Within r2SCAN meta-GGA, La2Ge5 (Cmmm, No. 65) is found to have an energy above hull of 93 meV/atom, a cohesive energy of 4.46 eV/atom, a states at Fermi level of 0.29 per eV per atom, an unenhanced Sommerfeld coefficient of 4.83 mJ/(mol K²) and a density of 6.42 g/cm³.
Measurements on Mg2V2O7 (P-1) find a heat capacity of 203.47 J/(mol K) (triclinic, 298 K). magnesium pyrovanadate (Mg2V2O7) (P-1, No. 2) was studied in r2SCAN meta-GGA, where its isochoric heat capacity (50 K) equals 24 J/(mol K), its isochoric heat capacity (100 K) equals 76 J/(mol K), its isochoric heat capacity (200 K) equals 155 J/(mol K), its isochoric heat capacity (298 K) equals 197 J/(mol K), its isochoric heat capacity (600 K) equals 248 J/(mol K) and its isochoric heat capacity (1000 K) equals 264 J/(mol K).
Fe2Co13 (P-1, No. 2) was studied in r2SCAN meta-GGA, where its energy above hull equals 54 meV/atom, its cohesive energy equals 4.72 eV/atom, its states at Fermi level equals 0.66 per eV per atom, its unenhanced Sommerfeld coefficient equals 23.6 mJ/(mol K²) and its density equals 8.87 g/cm³.
Within r2SCAN meta-GGA, La2HfPt4Ge3 (P-4m2, No. 115) is found to have an energy above hull of 99 meV/atom, a cohesive energy of 5.90 eV/atom, a states at Fermi level of 0.65 per eV per atom, an unenhanced Sommerfeld coefficient of 15.2 mJ/(mol K²), a density of 11.97 g/cm³ and a formation energy with spin-orbit coupling of -1.034 eV/atom.